When Hf<sub>2</sub>NiIr (space group No. 225) is calculated with PBEsol+DMFT, the Sommerfeld coefficient γ is 8.324 mJ/(mol K²).

When Pd<sub>3</sub>Cd (space group No. 194) is calculated with PBEsol+DMFT, the Sommerfeld coefficient γ is 1.688 mJ/(mol K²).

We ran PBEsol+DMFT on TiMoSi<sub>3</sub>C<sub>5</sub> (space group No. 156) (+1% biaxial strain in the (0001) plane) and found that its Sommerfeld coefficient γ is 7.06 mJ/(mol K²).

When VSi<sub>2</sub>C<sub>3</sub> (space group No. 36) (Cmc21 order with 56% unlike pairs) is calculated with PBEsol+DMFT, the Sommerfeld coefficient γ is 15.342 mJ/(mol K²).

When a (10-10)-oriented Co<sub>5</sub>Al surface (space group No. 189) (7.4 Å film) is calculated with PBEsol+DMFT, the Sommerfeld coefficient γ is 127.44 mJ/(mol K²).

When ZrCo<sub>6</sub>P<sub>4</sub> (space group No. 187) is calculated with PBEsol+DMFT, the Sommerfeld coefficient γ is 24.90 mJ/(mol K²).

When WMoSn (space group No. 139) is calculated with PBEsol+DMFT, the Sommerfeld coefficient γ is 2.139 mJ/(mol K²).

We ran PBEsol+DMFT on a (101)-oriented Ti<sub>2</sub>Ru<sub>3</sub>Al surface (space group No. 123) (8.6 Å film) and found that its Sommerfeld coefficient γ is 6.714 mJ/(mol K²).

When HfNbAsP (space group No. 187) is calculated with PBEsol+DMFT, the Sommerfeld coefficient γ is 4.724 mJ/(mol K²).

We ran PBEsol+DMFT on Co<sub>2</sub>Ni<sub>4</sub>Pt<sub>3</sub> (space group No. 12) and found that its Sommerfeld coefficient γ is 248.13 mJ/(mol K²).

When L12 PtNi<sub>3</sub> (space group No. 221) is calculated with PBEsol+DMFT, the Sommerfeld coefficient γ is 41.40 mJ/(mol K²).

We ran PBEsol+DMFT on Co<sub>2</sub>Ag<sub>3</sub>Ni<sub>3</sub> (space group No. 38) and found that its Sommerfeld coefficient γ is 137.76 mJ/(mol K²).

When HfVCS (space group No. 187) is calculated with PBEsol+DMFT, the Sommerfeld coefficient γ is 6.232 mJ/(mol K²).

When Ti<sub>2</sub>AlC MAX phase (+1.5% biaxial strain in the (10-10) plane) is calculated with PBEsol+DMFT, the Sommerfeld coefficient γ is 3.336 mJ/(mol K²). As measured, unstrained Ti2AlC (MAX phase, P63/mmc) has a Sommerfeld coefficient of 4.6 mJ/(mol K²) (low-temperature heat capacity).

We ran PBEsol+DMFT on MoAu<sub>4</sub> (space group No. 139) and found that its Sommerfeld coefficient γ is 6.945 mJ/(mol K²).

When ZrTiVS<sub>6</sub> (space group No. 8) is calculated with PBEsol+DMFT, the Sommerfeld coefficient γ is 36.000 mJ/(mol K²).

When a (110)-oriented NbVFe<sub>2</sub> surface (space group No. 123) (7.9 Å film) is calculated with PBEsol+DMFT, the Sommerfeld coefficient γ is 23.316 mJ/(mol K²).

We ran PBEsol+DMFT on WFe<sub>2</sub>Ni (space group No. 119) and found that its Sommerfeld coefficient γ is 63.88 mJ/(mol K²).

When Sn<sub>3</sub>VSe<sub>3</sub>Te<sub>5</sub> (space group No. 156) is calculated with PBEsol+DMFT, the Sommerfeld coefficient γ is 47.27 mJ/(mol K²).

We ran PBEsol+DMFT on Al<sub>3</sub>Mo<sub>2</sub>Cu (space group No. 123) (+1% biaxial strain in the (001) plane) and found that its Sommerfeld coefficient γ is 9.804 mJ/(mol K²).

When Zr2TiCo6Ge3 (space group Immm) is calculated with PBEsol+DMFT, the Sommerfeld coefficient γ is 81.58 mJ/(mol K²).

We ran PBEsol+DMFT on TiAuZnGa (space group No. 47) and found that its Sommerfeld coefficient γ is 5.836 mJ/(mol K²).

When NbTaSnSe<sub>6</sub> (space group No. 156) is calculated with PBEsol+DMFT, the Sommerfeld coefficient γ is 13.617 mJ/(mol K²).

We ran PBEsol+DMFT on RhCo<sub>4</sub> (space group No. 12) and found that its Sommerfeld coefficient γ is 58.15 mJ/(mol K²).